Computed values

formula & symmetry & theory & result \\
\hline
MnSeO3 & P-31m & r2SCAN+U & unit cell volume (10 atoms) 192.9 Å³ \\
WMoCo2 & P4/mmm & rMS-RPBEl & cell volume 51.04 Å³; number of formula units Z 1 \\
LiCl & P63/mmc & DFT-PBE & unit cell volume 72.00 Å³; number of atoms in the cell 4 \\
CoPSe & Pca21 & MACE-MPA-0 (machine-learned potential) & unit cell volume (Z = 4) 177.6 Å³ \\
SiGa & I-4m2 & PET-OMat-S (machine-learned potential) & unit-cell volume 69.00 Å³; number of formula units Z 2 \\
GeSi3O8 & Fmm2 & rigid-ion Morse (force field) & volume of the unit cell 892.8 Å³; number of formula units Z 4 \\
Pt & Cmcm & DFT-PBEsol & unit cell volume (4 atoms) 60.48 Å³ \\
Na3MnIn3O8 & R-3m & r2SCAN+U & unit cell volume (hexagonal axes, 45 atoms) 567.0 Å³; volume per atom 12.60 Å³ \\
La4N2O3 & Pnnm & MACE-MPA-0+D3(BJ) (machine-learned potential) & unit-cell volume (Z = 2) 308.1 Å³ \\
ZrNb2MoN4 & P2/m & WC & unit cell volume (8 atoms) 86.87 Å³ \\
B4C & Cm & DFT-r2SCAN & unit cell volume 216.3 Å³; number of atoms in the cell 30; volume per atom 7.210 Å³ \\
Ca4Cu6AlInSn8 & I-42m & DFT-r2SCAN & cell volume (40 atoms) 882.0 Å³ \\
Na3Ba3AsP2 & P-62m & r2SCAN+rVV10 & unit cell volume 257.1 Å³; number of atoms in the cell 9 \\
GeInSbTe4 & R3m & rVV10 & unit cell volume (hexagonal axes) 662.6 Å³; number of formula units Z 3; volume per atom 31.55 Å³ \\
PbZrO4 & P2/c & DFT-r2SCAN & unit cell volume 157.9 Å³; number of formula units Z 2 \\
BaLaS2 & C2/m & DFT-HSE06 & volume of the unit cell (Z = 2) 226.8 Å³; volume per atom 28.35 Å³ \\